First-principles data

* MnInGaO4 in Imma: r²SCAN+U electric field gradient (EFG) Vzz at manganese nuclei 2.78 ×10²¹ V/m², electric field gradient asymmetry η at the manganese nucleus 0.45, Mn NQCC (absolute value) 22.2 MHz, position of the highest-frequency peak in the manganese NQR spectrum 6.42 MHz, electric field gradient (EFG) Vzz at indium nuclei -3.94 ×10²¹ V/m², electric field gradient asymmetry η at the indium nucleus 0.60